Calculated properties

According to DFT (r2SCAN), tetragonal Cu₂Ni₂La [I4/mmm] has an avg. Im ε_inter for λ from 800 to 2500 nm of 34.

According to DFT (r2SCAN), Hf3O [P6322] has an avg. Im ε_inter for λ from 800 to 2500 nm of 27.

According to DFT (r2SCAN), tetragonal AlNiCo₂ [I-4m2] has an avg. Im ε_inter for λ from 800 to 2500 nm of 15.

According to DFT (r2SCAN), orthorhombic CrTaB [Pnma] has an avg. Im ε_inter for λ from 800 to 2500 nm of 41.

At the DFT (r2SCAN) level, Nb3PdC [Cmcm] shows an avg. Im ε_inter for λ from 800 to 2500 nm of 50.

According to DFT (r2SCAN), orthorhombic Zn₃Zr₃Hf₂ [Immm] has an avg. Im ε_inter for λ from 800 to 2500 nm of 39.

At the DFT (r2SCAN) level, rhombohedral PtTi₃C [R-3c] shows an avg. Im ε_inter for λ from 800 to 2500 nm of 33.

According to DFT (r2SCAN), tetragonal Mg₄Ba₂GeSi₃ [P-4m2] has an avg. Im ε_inter for λ from 800 to 2500 nm of 8.6.

At the DFT (r2SCAN) level, GdFe2Si2 [I4/mmm] shows an avg. Im ε_inter for λ from 800 to 2500 nm of 25.

At the DFT (r2SCAN) level, orthorhombic PdNiLa₂Si₄ [Amm2] shows an avg. Im ε_inter for λ from 800 to 2500 nm of 23.

At the DFT (r2SCAN) level, tetragonal RuTiHf₂ [P4/mmm] shows an avg. Im ε_inter for λ from 800 to 2500 nm of 32.

According to DFT (r2SCAN), orthorhombic CoZrSc₂ [Pnma] has an avg. Im ε_inter for λ from 800 to 2500 nm of 34.

At the DFT (r2SCAN) level, AcAl2 [P6/mmm] shows an avg. Im ε_inter for λ from 800 to 2500 nm of 16.

At the DFT (r2SCAN) level, tetragonal ZnIr₄ [I4/m] shows an avg. Im ε_inter for λ from 800 to 2500 nm of 77.

At the DFT (r2SCAN) level, tetragonal ZnCuCaSi₂ [I-4m2] shows an avg. Im ε_inter for λ from 800 to 2500 nm of 9.5.

At the DFT (r2SCAN) level, orthorhombic FeNb₂Si₂ [Immm] shows an avg. Im ε_inter for λ from 800 to 2500 nm of 37.

At the DFT (r2SCAN) level, orthorhombic AlZnZr₃ [Cmcm] shows an avg. Im ε_inter for λ from 800 to 2500 nm of 33.

At the DFT (r2SCAN) level, rhombohedral Zn₃CuNi₄ [R-3m] shows an avg. Im ε_inter for λ from 800 to 2500 nm of 32.

According to DFT (r2SCAN), tetragonal Ru₅Hf₂B₂As [P4/mbm] has an avg. Im ε_inter for λ from 800 to 2500 nm of 14.

At the DFT (r2SCAN) level, Rh3Si2 [P-3m1] shows an avg. Im ε_inter for λ from 800 to 2500 nm of 20.

According to r2SCAN+rVV10, monoclinic PtY₄Te₂Se [P2/m] has an avg. Im ε_inter for λ from 800 to 2500 nm of 16.

At the DFT (r2SCAN) level, orthorhombic SnZr₃O [Cmcm] shows an avg. Im ε_inter for λ from 800 to 2500 nm of 34.

According to DFT (r2SCAN), tetragonal Ru₂TiY [P4/mmm] has an avg. Im ε_inter for λ from 800 to 2500 nm of 18.

According to DFT (r2SCAN), Ag2Au [C2/m] has an avg. Im ε_inter for λ from 800 to 2500 nm of 20.